Computed values

HISS predicts that GaPt2Sr2 (C2/m, monoclinic) has a unit cell volume (10 atoms) of 238.5 Å³ and a volume per atom of 23.85 Å³. DFT-PBEsol predicts that Cl6Cs2GeSn (P4/m, tetragonal) has a volume of the conventional unit cell of 309.8 Å³ and a number of formula units Z of 1.